{"formula": "CsRbBi2S4", "sg": "C2, no. 5", "xc": "PBEsol", "elastic Debye temperature [K]": 131.0}
{"formula": "YCoRuB2", "sg": "I-4m2, no. 119", "xc": "r2SCAN", "interband ε2 (3 eV)": 9.4, "interband ε2 (5 eV)": 8.4}
{"formula": "CaZnGa2Si", "sg": "Imm2, no. 44", "xc": "PET-OMat-S (machine-learned potential)", "lowest optical phonon at the zone centre (negative if imaginary) [cm⁻¹]": 12.29}
{"formula": "CrGeSbO6", "sg": "P42nm, no. 102", "case": "at 300 kelvin", "xc": "r2SCAN+U", "lattice thermal conductivity within one 100 nm grain (a) [W/(m K)]": 16, "lattice thermal conductivity within one 100 nm grain (b) [W/(m K)]": 16, "lattice thermal conductivity within one 100 nm grain (c) [W/(m K)]": 16}
{"formula": "SrC2O4·H2O", "sg": "P-1, no. 2", "xc": "r2SCAN", "energy above hull [meV/atom]": 56, "cohesive energy [eV/atom]": 5.28, "density [g/cm³]": 2.62}
{"formula": "Mg3ZnInGa7Te16", "sg": "P-4", "xc": "the study of doping limits (r2SCAN, against HSE06's band edges)", "p-type doping limit above the valence-band top [eV]": 0.83, "n-type doping limit below the conduction-band bottom [eV]": 0.51, "lower doping limit [eV]": 0.51}
{"formula": "barium tellurate", "sg": "Pbcn, no. 60", "xc": "r2SCAN", "mean Bader basin volume (Ba) [Å³]": 26.5, "mean Bader basin volume (Te) [Å³]": 9.0, "mean Bader basin volume (O) [Å³]": 16.7}
{"formula": "La2RuAg", "sg": "Fm-3m, no. 225", "xc": "r2SCAN", "electrons per atom (filled shells, Ag 4d)": 9.7, "band centre from the Fermi level (filled shells, Ag 4d) [eV]": -5.43}
{"formula": "Sr2CaAu", "sg": "Cmcm, no. 63", "xc": "r2SCAN", "remark": "metallic, and in good metals electrons carry most of the heat", "bulk over shear modulus": 3.11, "longitudinal sound speed [km/s]": 2.54, "transverse sound speed [km/s]": 1.21, "mean sound speed [km/s]": 1.36, "Debye temperature [K]": 119, "minimum lattice thermal conductivity [W/(m K)]": 0.24}
{"formula": "In2NAs", "sg": "P3m1, no. 156", "case": "(10-10) plane strained biaxially by +3%, remaining dimensions unchanged", "xc": "PBEsol", "density of states within about 0.2 eV of the Fermi level [states/eV per atom]": 0.213, "mean Fermi velocity [10⁵ m/s]": 3.353, "Drude plasma energy (mean over directions) [eV]": 2.306, "resistivity times mean free path, ρλ (mean over directions) [10⁻¹⁶ Ω m²]": 44.79, "energy relative to the unstrained cell [meV/atom]": 20.09, "mean in-plane stress, positive in tension [GPa]": 4.653}
{"formula": "ScRuCuAl", "sg": "Pmmm, no. 47", "xc": "r2SCAN", "electrons per atom (filled shells, Al 3p)": 2.4, "band centre from the Fermi level (filled shells, Al 3p) [eV]": -3.32}
{"formula": "Na2PbPa2O7", "sg": "Imm2, no. 44", "xc": "HSE06", "calculated band gap [eV]": 4.9}